First-principles data

Task: estimate the r2SCAN shifted to the HSE06 gap+SOC result for monoclinic Pb2Mg2NaCs3 (Pm).
Answer: calculated absorption onset energy minus bandgap 0.42 eV, absorption threshold for vertical transitions at α = 10 μm⁻¹ 1.05 eV, direct optical absorption coefficient α at λ = 589 nm 57 per μm and ideal solar cell efficiency η (thickness L = 0.5 μm, direct absorption) 0.1 %

Task: estimate the r2SCAN+rVV10 shifted to the HSE06 gap result for Rb3LiU3Se8 (R-3m).
Answer: calculated absorption onset energy minus bandgap 0.04 eV, absorption threshold for vertical transitions at α = 10 μm⁻¹ 2.32 eV, direct optical absorption coefficient α at λ = 589 nm 0.00 per μm and ideal solar cell efficiency η (thickness L = 0.5 μm, direct absorption) 16.6 %